Calculated properties

BiMg₂O₆P (Cmcm, no. 63), Ge-on-Bi substitution (Ge(Bi)), 1 in 4 by r²SCAN → net spin magnetic moment per cell 1 μ_B, largest atomic spin magnetic moment 0.196 μ_B
AgScZr2 (Pmm2) by SevenNet-l3i5 (machine-learned potential) → E_f -0.1 eV atom⁻¹
NiO₄PdZn (Imma, no. 74) by HSE06 → calculated band gap 1.2 eV
Ba₇F₃₄Fe₆Mn (C2/m, no. 12) by r2SCAN+U → V_zz(Mn) -6.59 ×10²¹ V/m², Mn quadrupolar asymmetry parameter η_Q 0.20, absolute value of eQV_zz/h at the manganese nucleus 52.6 MHz, highest nuclear quadrupole resonance frequency of manganese 15.7 MHz
Ga₅InSb₆ (P31m, no. 157) by AM05 → average volume per atom 30 Å^3/atom
Ca₂CuGe (P2₁/m, no. 11) by r²SCAN → elastic stiffness C44 31.5 GPa, elastic stiffness C55 22.8 GPa, elastic stiffness C66 29.1 GPa, elastic stiffness C15 5.4 GPa, elastic stiffness C25 -0.6 GPa, elastic stiffness C35 -4.3 GPa
double perovskite CoLa₂MnO₆ (P2₁/c, no. 14), at 300 K by r2SCAN+U → a-axis lattice thermal conductivity of a single 100 nm grain 3.2 W/(m·K), b-axis κ_ph within one 100 nm crystallite 3.0 W/(m·K), grain-interior phonon thermal conductivity parallel to c at 100 nm grain size 3.0 W/(m·K)
Mn₃Sn₂ (Pnma, no. 62), at 300 K by r²SCAN → cutoff frequency for 50% of the phonon heat transport 41 cm^-1, cutoff frequency for 90% of the phonon heat transport 116 cm^-1
CoPdV₂ (P4/mmm, no. 123) by r²SCAN → colour parameter L* 82, a* (CIELAB colour) -1, b* 1, CIELAB chroma C* 1
Pt₃Ti₂Zr₃ (P6₃/mcm, no. 193) by r²SCAN (remark: metallic, and in good metals electrons carry most of the heat) → B/G 2.42, longitudinal acoustic velocity 4.84 km/s, shear wave velocity 2.50 km/s, Debye sound velocity v_D 2.80 km/s, θ_Debye 316 K, κ_L,min 0.79 W/(m·K)
BaBiCdSbSr (Cmc2₁, no. 36) by r2SCAN+rVV10 → d_NN(Cd–Sb) 2.90 Å, d_NN(Cd–Bi) 3.11 Å, d_NN(Sr–Sb) 3.29 Å, d_NN(Ba–Sb) 3.40 Å
ordered Ba₀.₅Sr₀.₅Al₂O₄ (P1, no. 1) by GAM → E_f -2.6 eV atom⁻¹
Heusler Co₂FeGa, (331) face by r²SCAN → work function Φ 4.4 eV
Au₃Bi₄Gd₃ (I4̄3d, no. 220) by r2SCAN+rVV10 → mean atoms-in-molecules (AIM) basin volume for Gd 18.9 Å3, mean atoms-in-molecules (AIM) basin volume for Au 25.9 Å3, mean atoms-in-molecules (AIM) basin volume for Bi 30.7 Å3
As₃ScSr₃ (Pnma, no. 62) by HSE06 → calculated band gap 1.8 eV
CuMnAsS4 (Imma) by r²SCAN → bulk modulus 81 GPa